According to r2SCAN+rVV10, Y5Sb2Te2 in Cmce has a states at the Fermi level of 0.68 per eV per atom.
According to r2SCAN, In5Pd3Ba2 in Ibam, #72 has a states at the Fermi level of 0.56 per eV per atom.
According to r2SCAN, La4MnGa12 in Im-3m has a states at the Fermi level of 0.40 per eV per atom.
At the r2SCAN level, ZnAuRh in P63/mmc, #194 shows a states at the Fermi level of 0.16 per eV per atom.
According to r2SCAN, SnGaIrCa in Cmc21, #36 has a states at the Fermi level of 0.41 per eV per atom.
At the r2SCAN level, AlPdNi6 in P4/mmm, #123 shows a states at the Fermi level of 0.94 per eV per atom.
At the r2SCAN level, Al3RhSr2 in P63/mmc, #194 shows a states at the Fermi level of 0.50 per eV per atom.
At the r2SCAN level, Pd6CrTe in P4/mmm, #123 shows a states at the Fermi level of 0.98 per eV per atom.
At the r2SCAN level, GaIn in C2/m, #12 shows a states at the Fermi level of 0.40 per eV per atom.
According to r2SCAN, Al2Cr in Pnma, #62 has a states at the Fermi level of 0.43 per eV per atom.
According to r2SCAN, Ga8AuY2 in P4/mmm, #123 has a states at the Fermi level of 0.34 per eV per atom.
According to r2SCAN, In3Cu8Ca in R3m, #160 has a states at the Fermi level of 0.47 per eV per atom.